First-principles data

r2SCAN run on strontium hafnium zirconium oxide Sr4HfZr3O12 [P-1] finished: electron DOS mass mde = 0.84 m_e, conduction band effective density of states Nc at 300 K = 1.9e+19 per cm³, energy distance from the lowest conduction band to the next = 0.07 eV, effective hole mass = 4.2 m_e, hole DOS effective mass = 13 m_e, effective density of states in the valence band at 300 K = 1.2e+21 per cm³
r2SCAN+rVV10 run on Cs2AlBS4 [Fddd] finished: electron DOS mass mde = 1.6 m_e, conduction band effective density of states Nc at 300 K = 4.9e+19 per cm³, energy distance from the lowest conduction band to the next = 0.00 eV, effective hole mass = 1.9 m_e, hole DOS effective mass = 2.6 m_e, effective density of states in the valence band at 300 K = 1.1e+20 per cm³
r2SCAN+rVV10 run on strontium copper indium selenide SrCuInSe3 [P21/m] finished: electron DOS mass mde = 0.18 m_e, conduction band effective density of states Nc at 300 K = 2e+18 per cm³, energy distance from the lowest conduction band to the next = 0.38 eV, effective hole mass = 1.0 m_e, hole DOS effective mass = 4.0 m_e, effective density of states in the valence band at 300 K = 2e+20 per cm³
r2SCAN run on double perovskite NaLaMgTeO6 finished: electron DOS mass mde = 0.54 m_e, conduction band effective density of states Nc at 300 K = 9.9e+18 per cm³, energy distance from the lowest conduction band to the next = 1.27 eV, effective hole mass = 2.5 m_e, hole DOS effective mass = 6.0 m_e, effective density of states in the valence band at 300 K = 3.6e+20 per cm³
r2SCAN+rVV10 run on CsSrSbBr6 [P312] finished: electron DOS mass mde = 1.6 m_e, conduction band effective density of states Nc at 300 K = 5.2e+19 per cm³, energy distance from the lowest conduction band to the next = 0.31 eV, effective hole mass = 16 m_e, hole DOS effective mass = 15 m_e, effective density of states in the valence band at 300 K = 1.4e+21 per cm³
r2SCAN run on Eu6TeO12 [R-3] finished: electron DOS mass mde = 6.8 m_e, conduction band effective density of states Nc at 300 K = 4.4e+20 per cm³, CB1–CB2 separation within the CBM spin channel = 0.01 eV, separation between the spin-up and spin-down conduction band minima = 2.51 eV, effective hole mass = 6.4 m_e, hole DOS effective mass = 6.0 m_e
r2SCAN+rVV10 run on K3Ca2US6 [C2/m] finished: electron DOS mass mde = 10 m_e, conduction band effective density of states Nc at 300 K = 8e+20 per cm³, CB1–CB2 separation within the CBM spin channel = 0.00 eV, separation between the spin-up and spin-down conduction band minima = 0.39 eV, hole DOS effective mass = 23 m_e, effective density of states in the valence band at 300 K = 2.8e+21 per cm³
r2SCAN run on barium lanthanum indium oxide Ba3LaInO6 [R-3c] finished: electron DOS mass mde = 0.80 m_e, conduction band effective density of states Nc at 300 K = 1.8e+19 per cm³, energy distance from the lowest conduction band to the next = 0.00 eV, effective hole mass = 3.1 m_e, hole DOS effective mass = 4.0 m_e, effective density of states in the valence band at 300 K = 2e+20 per cm³
r2SCAN+rVV10 run on BNH2Br2 [Cmc21] finished: electron DOS mass mde = 0.89 m_e, conduction band effective density of states Nc at 300 K = 2.1e+19 per cm³, energy distance from the lowest conduction band to the next = 0.70 eV, effective hole mass = 1.5 m_e, hole DOS effective mass = 1.5 m_e, effective density of states in the valence band at 300 K = 4.8e+19 per cm³
r2SCAN+rVV10 run on C10H5FO3 [P-1] finished: electron DOS mass mde = 5.0 m_e, conduction band effective density of states Nc at 300 K = 2.8e+20 per cm³, energy distance from the lowest conduction band to the next = 0.04 eV, effective hole mass = 11 m_e, hole DOS effective mass = 8.5 m_e, effective density of states in the valence band at 300 K = 6.2e+20 per cm³
r2SCAN+rVV10 run on NaHgAuS2 [Pccm] finished: electron DOS mass mde = 0.52 m_e, conduction band effective density of states Nc at 300 K = 9.4e+18 per cm³, energy distance from the lowest conduction band to the next = 0.05 eV, effective hole mass = 0.78 m_e, hole DOS effective mass = 1.2 m_e, effective density of states in the valence band at 300 K = 3.3e+19 per cm³
r2SCAN run on hafnium zirconium oxide HfZrO4 [P-1] finished: electron DOS mass mde = 2.3 m_e, conduction band effective density of states Nc at 300 K = 8.5e+19 per cm³, energy distance from the lowest conduction band to the next = 0.45 eV, effective hole mass = 2.5 m_e, hole DOS effective mass = 3.9 m_e, effective density of states in the valence band at 300 K = 1.9e+20 per cm³
r2SCAN+rVV10 run on cesium phosphide Cs4P3 [Cmcm] finished: electron DOS mass mde = 7.4 m_e, conduction band effective density of states Nc at 300 K = 5.1e+20 per cm³, CB1–CB2 separation within the CBM spin channel = 0.69 eV, effective hole mass = 3.7 m_e, hole DOS effective mass = 3.6 m_e, effective density of states in the valence band at 300 K = 1.7e+20 per cm³
r2SCAN run on PrVO4 [P21/c] finished: electron DOS mass mde = 11 m_e, conduction band effective density of states Nc at 300 K = 9.2e+20 per cm³, energy distance from the lowest conduction band to the next = 0.00 eV, effective hole mass = 4.7 m_e, hole DOS effective mass = 5.3 m_e, effective density of states in the valence band at 300 K = 3.1e+20 per cm³
r2SCAN+U run on zinc gallium chromium oxide ZnGaCrO4 [Imma] finished: electron DOS mass mde = 0.34 m_e, conduction band effective density of states Nc at 300 K = 5e+18 per cm³, CB1–CB2 separation within the CBM spin channel = 0.87 eV, effective hole mass = 6.6 m_e, hole DOS effective mass = 12 m_e, effective density of states in the valence band at 300 K = 9.8e+20 per cm³
r2SCAN+rVV10 run on CaYAuTe2Se [Cmcm] finished: electron DOS mass mde = 0.42 m_e, conduction band effective density of states Nc at 300 K = 6.8e+18 per cm³, energy distance from the lowest conduction band to the next = 0.29 eV, effective hole mass = 0.56 m_e, hole DOS effective mass = 0.77 m_e, effective density of states in the valence band at 300 K = 1.7e+19 per cm³
r2SCAN+rVV10 run on C7H6BrCl [Pna21] finished: electron DOS mass mde = 7.7 m_e, conduction band effective density of states Nc at 300 K = 5.4e+20 per cm³, energy distance from the lowest conduction band to the next = 0.00 eV, effective hole mass = 1.6 m_e, hole DOS effective mass = 3.7 m_e, effective density of states in the valence band at 300 K = 1.8e+20 per cm³
r2SCAN run on CaCu3Ga2Sb2O12 [Pn-3] finished: electron DOS mass mde = 13 m_e, conduction band effective density of states Nc at 300 K = 1.2e+21 per cm³, CB1–CB2 separation within the CBM spin channel = 0.00 eV, separation between the spin-up and spin-down conduction band minima = 0.28 eV, effective hole mass = 16 m_e, hole DOS effective mass = 18 m_e
r2SCAN+rVV10 run on Tl2BaNb2O7 [C2/m] finished: electron DOS mass mde = 1.5 m_e, conduction band effective density of states Nc at 300 K = 4.8e+19 per cm³, energy distance from the lowest conduction band to the next = 0.07 eV, effective hole mass = 1.1 m_e, hole DOS effective mass = 1.9 m_e, effective density of states in the valence band at 300 K = 6.5e+19 per cm³
r2SCAN run on Tb(IO3)3 [P21/c] finished: electron DOS mass mde = 2.5 m_e, conduction band effective density of states Nc at 300 K = 1e+20 per cm³, energy distance from the lowest conduction band to the next = 0.00 eV, effective hole mass = 5.4 m_e, hole DOS effective mass = 4.4 m_e, effective density of states in the valence band at 300 K = 2.3e+20 per cm³
r2SCAN+rVV10 run on potassium lead uranium telluride K2PbUTe4 [P2/m] finished: electron DOS mass mde = 6.1 m_e, conduction band effective density of states Nc at 300 K = 3.8e+20 per cm³, CB1–CB2 separation within the CBM spin channel = 0.22 eV, effective hole mass = 1.3 m_e, hole DOS effective mass = 3.4 m_e, effective density of states in the valence band at 300 K = 1.6e+20 per cm³
r2SCAN run on Er5O4(SeO3)2Cl3 [C2/m] finished: electron DOS mass mde = 3.5 m_e, conduction band effective density of states Nc at 300 K = 1.6e+20 per cm³, energy distance from the lowest conduction band to the next = 0.26 eV, effective hole mass = 1.9 m_e, hole DOS effective mass = 7.0 m_e, effective density of states in the valence band at 300 K = 4.7e+20 per cm³
r2SCAN run on rubidium neptunium titanium oxide Rb3NpTi2O8 [P-3m1] finished: electron DOS mass mde = 4.3 m_e, conduction band effective density of states Nc at 300 K = 2.3e+20 per cm³, CB1–CB2 separation within the CBM spin channel = 0.00 eV, separation between the spin-up and spin-down conduction band minima = 0.62 eV, effective hole mass = 2.9 m_e, hole DOS effective mass = 2.8 m_e
r2SCAN run on barium molybdenum nitride BaMoN3 [C2/m] finished: electron DOS mass mde = 5.6 m_e, conduction band effective density of states Nc at 300 K = 3.3e+20 per cm³, energy distance from the lowest conduction band to the next = 0.99 eV, effective hole mass = 2.1 m_e, hole DOS effective mass = 2.9 m_e, effective density of states in the valence band at 300 K = 1.2e+20 per cm³